Calculated properties

Calculations on Sn₂W (space group I4/mcm, no. 140) with PET-OMAD-S (machine-learned potential) yield a G_VRH of 73.58 GPa, a VRH-averaged elastic modulus E of 186.0 GPa, a C11 of 227.6 GPa, a C12 of 67.69 GPa, a C13 of 78.34 GPa and a C33 of 285.1 GPa. With PBEsol+SOC, we obtain for Mo₂WV₂ (space group R-3m, no. 166) a maximum phonon energy of 38 meV. Calculations on Rh₇Ni₂Sr₃ (space group R-3m, no. 166) with r2SCAN+SOC yield a m_orb(Ni) for M ∥ c of 0.051 μ_B. With r2SCAN+U+rVV10, we obtain for Fr3V2Br9 (space group P63/mmc) a magnetic moment per atom of 0.29 μB per atom. With a fit to the RPA's screening (on r2SCAN's bands), we obtain for erbium aluminate perovskite a range-separation parameter μ of 1.48 Å⁻¹. Calculations on NiYGe₂ (space group R-3m, no. 166) with PBEsol yield a ρ × λ (directional average) of 17.05 10⁻¹⁶ Ω m², a ρλ perpendicular to the c-axis of 17.59 10⁻¹⁶ Ω m², a ρ0λ along c of 16.07 10⁻¹⁶ Ω m², a VRH Poisson's ratio of 0.303, an isotropic aggregate VP of 5.065 km s⁻¹ and an isotropic aggregate VS of 2.692 km s⁻¹. With vdW-DF-cx, we obtain for Tl₂Zn (space group I4/mcm, no. 140) a min. optical phonon freq. at Γ (imag. as negative) of 44.25 cm^-1. With r2SCAN, we obtain for the point defect Hᵢ in PtPd₆IrCo₂ (space group P4/mmm, no. 123) a H–host binding energy for a single guest atom of 0.26 eV, a relaxation volume of one H interstitial of 2.6 Å³ and a drop in the cell's total magnetization with one H atom added of 1.38 μ_B.